{"formula": "(100)-oriented orthorhombic ordered Zr0.75Ti0.25O2 surface", "sg": "Cmmm", "case": "10.1 Å thick layer", "xc": "LDA", "remark": "doubtful: it includes the strain energy of another functional's geometry", "surface energy [J/m2]": 1.2}
{"formula": "(110)-oriented cubic ReNiBa2O6 surface", "sg": "Fm-3m", "case": "outermost layer 2 O, subsurface Ba2NiReO2", "xc": "r²SCAN", "surface energy [J/m2]": 0.9}
{"formula": "(001)-oriented orthorhombic La2OSe2 surface", "sg": "Pnma", "case": "outermost layer Se, subsurface La, La, O, Se and Se", "xc": "r²SCAN+rVV10", "surface energy [J/m2]": 0.8}
{"formula": "HfTiAl", "sg": "P63/mmc", "case": "(10-11) surface", "xc": "GGA-PBEsol", "surface energy [J/m2]": 2.1}
{"formula": "(101)-oriented triclinic Al3FeNa4O8 surface", "sg": "P1", "xc": "r²SCAN", "remark": "may be polar", "surface energy [J/m2]": 1.4}
{"formula": "Mn5TeCl9", "sg": "P-3m1", "case": "(0001) surface", "xc": "r²SCAN+rVV10", "surface energy [J/m2]": 0.1}
{"formula": "AgScSe2", "sg": "P-3m1", "case": "(10-10) surface, ending in Se over AgSc", "xc": "r²SCAN", "surface energy [J/m2]": 0.6}
{"formula": "SrLaAuTe2S", "sg": "Cmcm", "case": "(130) surface, ending in Au over S", "xc": "r²SCAN+rVV10", "surface energy [J/m2]": 0.5}